formula  symmetry  system  method  remark  formation energy [eV]
Y3GaN  Pm-3m, No. 221  neutral yttrium vacancy, 40-atom cell, from the pure elements  HSE06  doubtful: it includes the strain energy of another functional's geometry  1.55
BaPtZnSn2  P4/nmm  neutral Sn vacancy, site 2c at 0.25 0.25 0.86, Sn-rich  r2SCAN  ends as Zn on Sn's site beside a vacancy of Zn  1.42
K2YSbS4  P2/m  neutral Y-on-Sb antisite, 32-atom cell, from the pure elements  r2SCAN  -  -5.63
Hf3PtS8  -  neutral S vacancy (site 2 of 4) in a sheet, 36-atom cell, from the pure elements  HSE06  doubtful: it includes the strain energy of another functional's geometry  2.72
Ba5Pt2O9  P321, No. 150  neutral platinum vacancy, site 2d at 1/3 2/3 0.9, Pt-rich  r2SCAN  -  4.23
CaGaAlS4  Cmcm  neutral Al vacancy, 56-atom cell, from the pure elements  HSE06  doubtful: it includes the strain energy of another functional's geometry  7.01
B3N2P  C222  neutral N-on-P antisite, 24-atom cell, from the pure elements  r2SCAN+D4  -  -2.61
BiAuO2  P21/m  neutral Bi vacancy, Bi-rich  r2SCAN  -  4.53